Computed values

With r²SCAN+rVV10, we obtain for In₇NaSb₇ (P3m1, no. 156) a unit cell volume (30 atoms) of 1005 Å³.